Computed values

Q: What does DFT (r2SCAN) give for Fe4Mn3 (I4/mmm)?
A: The ε″ (interband, 3 eV) is 15 and the ε″ (interband, 5 eV) is 7.5.

Task: estimate the DFT (r2SCAN) result for Hf4GeN2 (Cmcm).
Answer: ε″ (interband, 0.5 eV) 38, ε″ (interband, 0.75 eV) 40, ε″ (interband, 1 eV) 45, ε″ (interband, 1.25 eV) 30, ε″ (interband, 1.5 eV) 24 and ε″ (interband, 2 eV) 19

Task: estimate the DFT (r2SCAN) result for SnAl3Hf12 (P4/mmm).
Answer: ε″ (interband, 0.5 eV) 76, ε″ (interband, 0.75 eV) 58, ε″ (interband, 1 eV) 52, ε″ (interband, 1.25 eV) 42, ε″ (interband, 1.5 eV) 30 and ε″ (interband, 2 eV) 25

Q: What does DFT (r2SCAN) give for CaAl (Cmcm)?
A: The ε″ (interband, 3 eV) is 8.5 and the ε″ (interband, 5 eV) is 5.0.

Q: What does DFT (r2SCAN) give for Ti2Pt3Si4 (Cmce)?
A: The ε″ (interband, 3 eV) is 15 and the ε″ (interband, 5 eV) is 11.

Q: What does r2SCAN+U give for Ti4CO5 (C2/m)?
A: The ε″ (interband, 3 eV) is 2.0 and the ε″ (interband, 5 eV) is 6.3.

Task: estimate the DFT (r2SCAN) result for PrPdZn (P-62m).
Answer: ε″ (interband, 3 eV) 10 and ε″ (interband, 5 eV) 5.7

Task: estimate the DFT (r2SCAN) result for AlPd3Y3 (Cmcm).
Answer: ε″ (interband, 0.5 eV) 100, ε″ (interband, 0.75 eV) 76, ε″ (interband, 1 eV) 42, ε″ (interband, 1.25 eV) 27, ε″ (interband, 1.5 eV) 21 and ε″ (interband, 2 eV) 12

Q: What does DFT (r2SCAN) give for Pd2NbTi (P4/mmm)?
A: The ε″ (interband, 3 eV) is 13 and the ε″ (interband, 5 eV) is 11.

Task: estimate the DFT (r2SCAN) result for ZnRu6Ta5 (Cmmm).
Answer: ε″ (interband, 3 eV) 29 and ε″ (interband, 5 eV) 16

Task: estimate the DFT (r2SCAN) result for EuZrS3 (Pnma).
Answer: ε″ (interband, 0.5 eV) 11, ε″ (interband, 0.75 eV) 4.2, ε″ (interband, 1 eV) 4.8, ε″ (interband, 1.25 eV) 1.9, ε″ (interband, 1.5 eV) 2.0 and ε″ (interband, 2 eV) 1.8

Task: estimate the DFT (r2SCAN) result for Zn3Ni4Nb2 (P-3m1).
Answer: ε″ (interband, 3 eV) 22 and ε″ (interband, 5 eV) 6.7

Q: What does DFT (r2SCAN) give for TiCuS3 (Pnma)?
A: The ε″ (interband, 0.5 eV) is 30, the ε″ (interband, 0.75 eV) is 9.4, the ε″ (interband, 1 eV) is 4.3, the ε″ (interband, 1.25 eV) is 2.8, the ε″ (interband, 1.5 eV) is 4.4 and the ε″ (interband, 2 eV) is 8.4.

Q: What does DFT (r2SCAN) give for Cu5Pd4Si (P-1)?
A: The ε″ (interband, 0.5 eV) is 83, the ε″ (interband, 0.75 eV) is 45, the ε″ (interband, 1 eV) is 30, the ε″ (interband, 1.25 eV) is 26, the ε″ (interband, 1.5 eV) is 25 and the ε″ (interband, 2 eV) is 17.

Task: estimate the DFT (r2SCAN) result for Ni4Ta5P4 (I4/m).
Answer: ε″ (interband, 0.5 eV) 54, ε″ (interband, 0.75 eV) 47, ε″ (interband, 1 eV) 40, ε″ (interband, 1.25 eV) 34, ε″ (interband, 1.5 eV) 28 and ε″ (interband, 2 eV) 21

Q: What does DFT (r2SCAN) give for Zn2Pd8Ti (Immm)?
A: The ε″ (interband, 0.5 eV) is 77, the ε″ (interband, 0.75 eV) is 52, the ε″ (interband, 1 eV) is 35, the ε″ (interband, 1.25 eV) is 34, the ε″ (interband, 1.5 eV) is 34 and the ε″ (interband, 2 eV) is 31.

Q: What does DFT (r2SCAN) give for InPd6Ba2As (R-3m)?
A: The ε″ (interband, 0.5 eV) is 31, the ε″ (interband, 0.75 eV) is 37, the ε″ (interband, 1 eV) is 33, the ε″ (interband, 1.25 eV) is 24, the ε″ (interband, 1.5 eV) is 19 and the ε″ (interband, 2 eV) is 16.

Task: estimate the DFT (r2SCAN) result for Al2CaSr2Ge2 (Immm).
Answer: ε″ (interband, 0.5 eV) 4.2, ε″ (interband, 0.75 eV) 5.1, ε″ (interband, 1 eV) 7.9, ε″ (interband, 1.25 eV) 10, ε″ (interband, 1.5 eV) 8.3 and ε″ (interband, 2 eV) 15

Q: What does DFT (r2SCAN) give for Nb4C2BiS (P-6m2)?
A: The ε″ (interband, 3 eV) is 10 and the ε″ (interband, 5 eV) is 12.

Q: What does DFT (r2SCAN) give for NiCaGeH (P4/nmm)?
A: The ε″ (interband, 0.5 eV) is 17, the ε″ (interband, 0.75 eV) is 6.2, the ε″ (interband, 1 eV) is 5.5, the ε″ (interband, 1.25 eV) is 9.8, the ε″ (interband, 1.5 eV) is 17 and the ε″ (interband, 2 eV) is 9.6.

Task: estimate the DFT (r2SCAN) result for La2Rh3PtGa4 (P-4m2).
Answer: ε″ (interband, 3 eV) 12 and ε″ (interband, 5 eV) 6.5

Q: What does DFT (r2SCAN) give for Rh2Ni2W (C2/m)?
A: The ε″ (interband, 0.5 eV) is 117, the ε″ (interband, 0.75 eV) is 76, the ε″ (interband, 1 eV) is 55, the ε″ (interband, 1.25 eV) is 44, the ε″ (interband, 1.5 eV) is 39 and the ε″ (interband, 2 eV) is 36.

Q: What does DFT (r2SCAN) give for Mn2Pu (R-3m)?
A: The ε″ (interband, 0.5 eV) is 68, the ε″ (interband, 0.75 eV) is 62, the ε″ (interband, 1 eV) is 49, the ε″ (interband, 1.25 eV) is 44, the ε″ (interband, 1.5 eV) is 36 and the ε″ (interband, 2 eV) is 25.

Q: What does DFT (r2SCAN) give for AlIr3Zr2 (P63/mmc)?
A: The ε″ (interband, 3 eV) is 18 and the ε″ (interband, 5 eV) is 9.2.

Task: estimate the DFT (r2SCAN) result for AlGaTh (P-6m2).
Answer: ε″ (interband, 0.5 eV) 70, ε″ (interband, 0.75 eV) 46, ε″ (interband, 1 eV) 35, ε″ (interband, 1.25 eV) 32, ε″ (interband, 1.5 eV) 35 and ε″ (interband, 2 eV) 22

Q: What does DFT (r2SCAN) give for Li4YbB2O6 (Pnnm)?
A: The ε″ (interband, 3 eV) is 0.99 and the ε″ (interband, 5 eV) is 0.14.

Task: estimate the r2SCAN+rVV10 result for BiPtCa2 (P4/mmm).
Answer: ε″ (interband, 0.5 eV) 27, ε″ (interband, 0.75 eV) 14, ε″ (interband, 1 eV) 17, ε″ (interband, 1.25 eV) 12, ε″ (interband, 1.5 eV) 9.1 and ε″ (interband, 2 eV) 12

Q: What does DFT (r2SCAN) give for PtRhNi (I4mm)?
A: The ε″ (interband, 0.5 eV) is 135, the ε″ (interband, 0.75 eV) is 84, the ε″ (interband, 1 eV) is 53, the ε″ (interband, 1.25 eV) is 44, the ε″ (interband, 1.5 eV) is 36 and the ε″ (interband, 2 eV) is 27.

Q: What does DFT (r2SCAN) give for YAu8Al2 (C2/m)?
A: The ε″ (interband, 0.5 eV) is 72, the ε″ (interband, 0.75 eV) is 52, the ε″ (interband, 1 eV) is 48, the ε″ (interband, 1.25 eV) is 40, the ε″ (interband, 1.5 eV) is 30 and the ε″ (interband, 2 eV) is 20.

Q: What does DFT (r2SCAN) give for PdMgTe (F-43m)?
A: The ε″ (interband, 3 eV) is 7.8 and the ε″ (interband, 5 eV) is 9.2.

Task: estimate the DFT (r2SCAN) result for Ti3Mn2Ir (P4/mmm).
Answer: ε″ (interband, 0.5 eV) 48, ε″ (interband, 0.75 eV) 26, ε″ (interband, 1 eV) 25, ε″ (interband, 1.25 eV) 29, ε″ (interband, 1.5 eV) 31 and ε″ (interband, 2 eV) 29

Q: What does r2SCAN+rVV10 give for La4S3 (R-3m)?
A: The ε″ (interband, 0.5 eV) is 65, the ε″ (interband, 0.75 eV) is 45, the ε″ (interband, 1 eV) is 30, the ε″ (interband, 1.25 eV) is 18, the ε″ (interband, 1.5 eV) is 8.0 and the ε″ (interband, 2 eV) is 4.3.